Compound  Symmetry  Method  Result
CuBa₂F₆  Cmce, no. 64  DFT-r2SCAN  calculated band gap 1.65 eV
Pu4BiSb3  Pm-3m  PET-OMat-S (machine-learned potential)  shear modulus (VRH average) 28.21 GPa; Hill Young's modulus E_H 70.93 GPa; elastic stiffness c11 142.0 GPa; elastic stiffness c12 2.00 GPa; elastic stiffness c44 13.70 GPa; Poisson's ratio (Hill) 0.257